Computed values

chondrodite (Mg5Si2O8F2), 300 K / r²SCAN / κL along a in a single 100 nm grain: 5.7 W m⁻¹ K⁻¹ / lattice contribution to the thermal conductivity along b within one grain of size 100 nm: 7.5 W m⁻¹ K⁻¹ / c-axis lattice thermal conductivity of a single 100 nm grain: 5.5 W m⁻¹ K⁻¹